DFT results

Calculations on MoP (Pnma, no. 62) with DFT-r2SCAN yield an elastic constant (C44) of 92.4 GPa, an elastic constant (C55) of 171 GPa and an elastic constant (C66) of 151 GPa.
With DFT-r2SCAN, we obtain for BaMg₅Si₂ (Immm, no. 71) an elastic constant (C11) of 92.8 GPa, an elastic constant (C12) of 19.7 GPa, an elastic constant (C13) of 24.4 GPa, an elastic constant (C22) of 103 GPa, an elastic constant (C23) of 18.1 GPa and an elastic constant (C33) of 93.1 GPa.